DFT results

| Crystal | Space group | Theory | Result |
|---|---|---|---|
| Co1 Ni1 Si2 | P4mm, no. 99 | DFT (PBEsol) | conventional cell volume (4 atoms) 44.54 Å³ |
| As1 In2 Sb1 | P4/nmm, no. 129 | AM05 | cell volume V 206.4 Å³; number of formula units Z 2 |
| Cu1 Ga1 S1 Se2 Zn1 | C222, no. 21 | hybrid DFT (HSE06) | unit cell volume 511.9 Å³; number of formula units Z 4 |
| Al2 Hf1 Mg1 O6 | R3, no. 146 | mBEEF | unit cell volume (hexagonal axes) 289.2 Å³; number of atoms in the cell 30 |
| C1 N1 Ru1 W1 | I4₁md, no. 109 | hybrid DFT (HSE06) | unit-cell volume (Z = 4) 167.8 Å³ |
| Ga4P3Sb | P-43m | DFT (r2SCAN) | unit cell volume 177.7 Å³; number of formula units Z 1 |
| zinc-blende BP | F-43m | HSE06+D3 | volume of the conventional unit cell (8 atoms) 90.16 Å³; volume per atom 11.27 Å³ |
| Ba2 Se3 Sr2 Te1 | I4/mmm, no. 139 | DFT (PBEsol) | unit cell volume 553.3 Å³; number of atoms in the cell 16; volume per atom 34.58 Å³ |
| O6 Sr2 Ta1 Ti1 | Fm-3m, no. 225 | DFT (PBE) | unit cell volume 516.2 Å³; number of formula units Z 4; volume per atom 12.90 Å³ |
| S1 Se5 Zr3 | P31m, no. 157 | r2SCAN+D3(BJ) | volume of the conventional unit cell 226.0 Å³; number of formula units Z 1 |
| Ag2 B1 Pt6 | Fm-3m, no. 225 | optB86b-vdW | unit cell volume 540.4 Å³; number of atoms in the cell 36 |
| C1 Ge1 Y3 | Pm-3m, no. 221 | DFT (r2SCAN) | unit cell volume (5 atoms) 111.3 Å³ |
| Ag1 Co1 Cu1 Pt1 | Pmm2, no. 25 | DFT-LDA | volume of the unit cell 52.57 Å³; number of atoms in the cell 4 |
| Ge2 Sb5 Sn2 | P-3m1, no. 164 | r2SCAN+rVV10 | cell volume V 243.4 Å³; number of atoms in the cell 9; volume per atom 27.04 Å³ |
| Lu5BiSe4 | Immm | DFT (PBEsol) | volume of the conventional unit cell 457.8 Å³; number of formula units Z 2 |
| Au1 La5 Te4 | I4/m, no. 87 | DFT (r2SCAN) | unit-cell volume 671.6 Å³; number of atoms in the cell 20 |